A neutral missing Mn atom (site 1 of 2) in α-manganese(III) oxide in Ia-3, no. 206 (40-atom host supercell) was studied in PBEsol+DMFT, where its maximum PM-phase persistent d-shell moment equals 3.914 μB and its maximum instantaneous local moment of a d shell equals 3.996 μB.

Ru2LuGeSi in I4mm, no. 107 was studied in PBEsol+DMFT, where its maximum PM-phase persistent d-shell moment equals 0.086 μB, its maximum instantaneous local moment of a d shell equals 1.430 μB and its quasi-particle mass in units of the bare band mass equals 1.090.